According to GGA-PBEsol, anatase-type SnO2 (I41/amd) has an E_form of -1.70 eV atom⁻¹. In experiments on SnO2 (cassiterite, P42/mnm), the formation enthalpy is -581 kJ/mol (298 K).
According to PET-MAD-S 1.6 (machine-learned potential), CdF6Ga (R-3) has a compression modulus of 23 GPa.
According to GGA-PBEsol, Mg2S4SeZn3 (I-4m2) has a compression modulus of 67 GPa.
According to r²SCAN, Hf on the Nb site (HfNb) in CrNNb (P4/nmm) (site fraction 1/8) (remark: doubtful) has a ΔE_sub of -1.09 eV.
At the r2SCAN+rVV10 level, a-In–W–Zn–O (27.1 at.% In, 6.6 at.% W, 2.9 at.% Zn and 63.4 at.% O) (remark: a learned potential made the glass) shows a mass per unit volume of 6.86 g/cc.
At the r²SCAN level, K3MnO8Tl3 (R-3m) shows a size of the spin moment per manganese atom with spin-orbit interaction included of 2.61 μ_B.
According to r²SCAN, InPd3Sc2 (P-3m1) has an average interband ε₂ between 800 and 2500 nm of 35.
At the r²SCAN level, AuGd (Cmcm) shows an interband imaginary permittivity ε″ at 0.5 eV of 62, an interband imaginary permittivity ε″ at 0.75 eV of 63, an interband imaginary permittivity ε″ at 1 eV of 36, an interband imaginary permittivity ε″ at 1.25 eV of 29, an interband imaginary permittivity ε″ at 1.5 eV of 22 and an interband imaginary permittivity ε″ at 2 eV of 14.
According to r²SCAN, Bi3InPd12 (P4/mmm) has a cell volume per atom of 16.9 Å3/atom.
According to r²SCAN, B2NP (R3m) has an effective mass of electrons of 0.40 mₑ.
According to r²SCAN, Al5As3S3 (Pmm2) has an occupation n_3p per Al atom of 1.7, an occupation n_4s per As atom of 1.4, a mean energy of the filled arsenic 4s states measured from the valence band edge of -10.85 eV, an occupation n_4p per As atom of 3.9, a mean energy of the filled arsenic 4p states measured from the valence band edge of -2.59 eV and an occupation n_3p per S atom of 4.7.
According to r²SCAN, CoNi3Pt3 (Cm) has a magnetic moment per atom of 0.73 μB per atom.
According to r2SCAN+U shifted to the HSE06 gap, Li3MnO6Sb (C2) has a refractive index n (λ → ∞) of 1.99, a high-frequency dielectric constant of 3.95, a real refractive index (589 nm) of 2.05, a Δn (long-wavelength limit) of 0.158, a birefringence Δn at 589 nm of 0.182 and an Abbe number (νd) of 22.
At the r2SCAN+rVV10 shifted to the HSE06 gap level, Rb3SnBr6 (R-3) shows a theoretical onset–gap separation (E_onset − E_gap) of 0.21 eV, an optical absorption edge at 10 μm⁻¹ (direct transitions only) of 3.72 eV, a direct contribution to the absorption coefficient at 589 nm of 0.00 per μm and a η_max of an ideal 0.5 μm thick solar cell (direct transitions only) of 4.8 %.
At the r²SCAN level, D022-TiGa3 (I4/mmm) shows a wavelength of the dip in reflectivity of 390 nm and a dip reflectivity R_dip of 53 %.
According to HSE, AgAlCuPt (P42/mmc) has a theoretical band gap of 0.00 eV.
According to r²SCAN, Mg and Zn on each other's sites in Mg15ZnO16 (P4/mmm) (charge: 0) has an antisite pair formation energy (nearby sites) of -0.01 eV.
At the r²SCAN level, B12Nb (Fm-3m) shows an E_form of -0.03 eV atom⁻¹.
At the r2SCAN with HSE06 band edges level, C on Sb's site in Hf2Pd2AlSb (I-42d) (in the growth that favours it most) shows a formation energy in the 0 charge state with the Fermi level at the valence band maximum of 6.57 eV and a formation energy in the -1 charge state with the Fermi level at the valence band maximum of 6.61 eV.
At the r²SCAN level, Fe2PtTi (P4/mmm) shows a g(EF) of 0.66 per eV per atom.
According to r2SCAN+DMFT at 600 K with a fixed double counting, AlFe4Si3 (R3) (double counting: fixed, bands: r2scan, kelvin: 600) has a magnetic-ion share of the DMFT DOS at the gap edge where that share is smaller (0 if gapless or if a wide band sets the gap) of 0.00 %.
At the r²SCAN level, HfS2 (Fd-3m) shows an absolute value of eQV_zz/h at the sulfur nucleus of 2.43 MHz and a highest S NQR frequency of 1.21 MHz.
According to GGA-PBEsol, Co2NiSi5Ti (P3m1) has a cell volume per atom of 13.1 Å3/atom.
At the r²SCAN level, Sr6TaO8 (Fm-3m) shows an average on-site harmonic force constant for strontium of 104 N/m, an average on-site harmonic force constant for tantalum of 412 N/m and an average on-site harmonic force constant for oxygen of 122 N/m.
According to r²SCAN, Cu2CoSn3S8 (R-3m) has a Cu 3d partial density of states at the Fermi level per eV per Cu atom of 0.11, a Co 3d partial density of states at the Fermi level per eV per Co atom of 1.22, a Sn 5s partial density of states at the Fermi level per eV per Sn atom of 0.028, a Sn 5p partial density of states at the Fermi level per eV per Sn atom of 0.017 and a S 3p partial density of states at the Fermi level per eV per S atom of 0.20.
According to r2SCAN+rVV10, BiGeLa4Te2 (P2/m) has an occupation n_5d per La atom of 2.0, an occupation n_4f per La atom of 0.2, a centroid of the occupied La 4f PDOS (EF = 0) of -1.88 eV, an occupation n_4s per Ge atom of 1.4, a centroid of the occupied Ge 4s PDOS (EF = 0) of -7.65 eV and an occupation n_4p per Ge atom of 3.1.
According to r2SCAN+DMFT at 600 K with a fixed double counting, AlC2Cr2Nb (P63/mmc) (double counting: fixed, bands: r2scan, kelvin: 600) has a magnetic-ion share of the DMFT DOS at the gap edge where that share is smaller (0 if gapless or if a wide band sets the gap) of 0.00 %.
According to r²SCAN, Zn2GeSiN4 (I-4) has an electron Fröhlich coupling constant of 0.581, an electron polaron binding energy Ep of 52 meV, an electron polaron mass of 0.30 mₑ and an averaged LO-phonon energy ELO of 89 meV.
According to HSE06+SOC, electron transport in Cl5RbSn2 (I4/mcm) has a max. power factor/τ (T = 300 K) of 19 ×10¹⁰ W/(m K² s), a max. power factor/τ (T = 600 K) of 39 ×10¹⁰ W/(m K² s) and a max. power factor/τ (T = 900 K) of 56 ×10¹⁰ W/(m K² s).
At the r2SCAN+rVV10 level, fcc Au(100) deposited on orthorhombic Sr2Ta2O7(010), lattice match 2 (remark: this method failed a lab check: work of separation) shows a work of separation per unit area of 0.656 J m⁻².
According to r²SCAN, O8Sn3Zn2 (C2/m) has a C44 of 75.5 GPa, a C55 of 48.3 GPa, a C66 of 47.4 GPa, a C15 of -7.4 GPa, a C25 of -25.7 GPa and a C35 of -36.5 GPa.
According to r²SCAN, AlGaPd14 (P4/mmm) has an average volume of palladium atoms by Bader partitioning of 15.5 Å^3, an average volume of gallium atoms by Bader partitioning of 11.5 Å^3 and an average volume of aluminum atoms by Bader partitioning of 6.7 Å^3.